PET-OMAD-S (machine-learned potential) run on CaCrSe4 (I41/amd) finished: volume of the unit cell (24 atoms) = 650.5 Å³
PET-OMat-S (machine-learned potential) run on CaPd2Zn2 (I4/mmm) finished: unit-cell volume = 192.6 Å³, number of formula units Z = 2
r2SCAN+D3(BJ) run on P (P2/m) finished: volume of the conventional unit cell (4 atoms) = 79.65 Å³
DFT-PBE run on Al2In3Sb5 (I-4m2) finished: cell volume V = 676.1 Å³, number of formula units Z = 2, volume per atom = 33.81 Å³
DFT (r2SCAN) run on A15 Cr3Ge finished: cell volume V = 93.99 Å³, number of atoms in the cell = 8, volume per atom = 11.75 Å³
r2SCAN+U run on post-perovskite Fe2O3 (Cmcm) finished: unit cell volume = 191.0 Å³, number of atoms in the cell = 20
r2SCAN+rVV10 run on SnSe3 (P1) finished: unit cell volume (48 atoms) = 1339 Å³
DFT (r2SCAN) run on CdPb2SnTe4 (R-3m) finished: volume of the conventional unit cell (hexagonal axes, Z = 3) = 778.2 Å³, volume per atom = 32.42 Å³